Simulation summary

[r²SCAN+D3(BJ)] monoclinic C4H6N6S3 in C2/c: unit cell volume (76 atoms) = 890.2 Å³, volume per atom = 11.71 Å³
[CHGNet 0.3.0 (machine-learned potential)] tetragonal Cd2VO4 in I4/mmm (remark: doubtful: it relaxed to a cell whose proportions differ from the given one's by over 8%): unit cell volume (14 atoms) = 175.3 Å³, volume per atom = 12.52 Å³
[r²SCAN+rVV10] monoclinic BeHCl in P21/c: unit cell volume = 174.8 Å³, number of formula units Z = 4
[N12] tetragonal Nb2IrZn in P4/mmm: unit cell volume = 63.15 Å³, number of formula units Z = 1
[PET-MAD-S 1.6 (machine-learned potential)] orthorhombic PtCuAl4 in Cmme: unit cell volume (24 atoms) = 371.0 Å³
[r2SCAN] WC-type ZrSe in P-6m2: unit cell volume (Z = 1) = 40.24 Å³, volume per atom = 20.12 Å³
[PBE] trigonal Mn4CoGe3 in P-31m: unit cell volume (16 atoms) = 215.5 Å³
[PET-OMat-S (machine-learned potential)] orthorhombic BaTeF6 in Fdd2: unit cell volume = 2212 Å³, number of atoms in the cell = 128
[r2SCAN] CaCo2RhSi2 in Imma: unit cell volume (Z = 4) = 341.0 Å³
[r2SCAN] hexagonal SrSn3O4 in P-62c: unit cell volume = 290.9 Å³, number of formula units Z = 2
[MACE-MPA-0 (machine-learned potential)] 2H-YCuO2 in P63/mmc: unit cell volume (Z = 2) = 127.0 Å³, volume per atom = 15.88 Å³
[PBE+D3(BJ)] In3Ga3Se5Te in Cm: unit cell volume = 666.1 Å³, number of atoms in the cell = 24
[r2SCAN] tetragonal Ti2MnCu2Hg2 in I4/mmm: unit cell volume (14 atoms) = 216.6 Å³
[r2SCAN] cubic BaZn in Pm-3m: unit cell volume (2 atoms) = 68.72 Å³, volume per atom = 34.36 Å³
[PBEsol] trigonal MgHg3Zn2Te6 in P3m1: unit cell volume (Z = 1) = 386.4 Å³
[PBEsol] tetragonal Ti4Ag3AuZn8 in I4/mmm: unit cell volume = 488.8 Å³, number of formula units Z = 2
[r²SCAN+rVV10] Zr2CN in R-3m: unit cell volume (hexagonal axes) = 150.2 Å³, number of formula units Z = 3
[r2SCAN] cubic BAs in F-43m: unit cell volume (8 atoms) = 109.7 Å³
[r2SCAN] monoclinic Ba3PO4N in P21/c: unit cell volume = 608.0 Å³, number of formula units Z = 4, volume per atom = 16.89 Å³
[PBEsol] tetragonal AuMgCu2 in P4/mmm: unit cell volume (4 atoms) = 56.63 Å³, volume per atom = 14.16 Å³
[r2SCAN] rhombohedral Li6CuAl2 in R-3m: unit cell volume (hexagonal axes, Z = 3) = 412.0 Å³
[revTPSS] AsSeI in P21/c: unit cell volume = 366.2 Å³, number of atoms in the cell = 12, volume per atom = 30.52 Å³
[r2SCAN] tetragonal RbPaO2S in P4mm: unit cell volume = 103.2 Å³, number of formula units Z = 1
[r2SCAN] tetragonal PmCmV2O8 in I-4m2: unit cell volume (24 atoms) = 342.0 Å³, volume per atom = 14.25 Å³
[r2SCAN] tetragonal Li4CrH4O in I4/m: unit cell volume (20 atoms) = 157.2 Å³
[rMS-RPBEl] TiNi6Pb in P4/mmm: unit cell volume = 99.68 Å³, number of formula units Z = 1, volume per atom = 12.46 Å³
[GFN1-xTB (tight binding)] InAl4P5 in R3m: unit cell volume (hexagonal axes, 30 atoms) = 674.3 Å³, volume per atom = 22.48 Å³
[r²SCAN+U] triclinic Na2Cu5Si4O14 in P-1: unit cell volume = 295.0 Å³, number of atoms in the cell = 25
[PET-MAD-S 1.6 (machine-learned potential)] SrI2 in P-62m: unit cell volume (9 atoms) = 343.8 Å³
[PET-MAD-S 1.6 (machine-learned potential)] rhombohedral ordered Sn0.75Si0.25 in R3m: unit cell volume (hexagonal axes, 12 atoms) = 376.2 Å³
[SevenNet-0 (machine-learned potential)] hexagonal yttrium scandate (YScO3) in P63/mmc: unit cell volume (Z = 2) = 138.7 Å³
[LDA] Cu2HgGeSSe3 in Cm: unit cell volume = 342.2 Å³, number of atoms in the cell = 16, volume per atom = 21.38 Å³